Simulation summary

tetragonal sodium tetrathiotantalate (Na3TaS4) (I-42m, tetragonal) / SevenNet-0 (machine-learned potential) / average volume per atom: 28.8 Å³/atom
Ag3HfF7 (R3m) / PET-MAD-S 1.6 (machine-learned potential) / average volume per atom: 14.0 Å³/atom
orthorhombic ScFeC2 (Amm2, orthorhombic) / PBEsol / average volume per atom: 10.3 Å³/atom
monoclinic Sr3ZnAl3 (C2/m, monoclinic) / r2SCAN / average volume per atom: 29.3 Å³/atom